Computed values

Q: What does DFT-PBEsol give for Ba2Ga2O5 in Imma, orthorhombic?
A: The conventional cell volume is 512.6 Å³ and the number of formula units Z is 4.